r2SCAN meta-GGA predicts that Zn2SiO4 (space group Pbca) has an electron–LO-phonon coupling constant α_e of 1.82, a conduction-band polaron binding energy of 112 meV, a polaronic electron mass of 0.52 m0 and an average ħω_LO of 60 meV.

r2SCAN meta-GGA gives wurtzite beryllium selenide an electron–LO-phonon coupling constant α_e of 0.390, a conduction-band polaron binding energy of 28 meV, a polaronic electron mass of 0.42 m0, a Frohlich coupling strength for holes of 0.516, a stabilisation energy of the hole polaron of 37 meV and a polaron effective mass m_p* (holes) of 0.88 m0.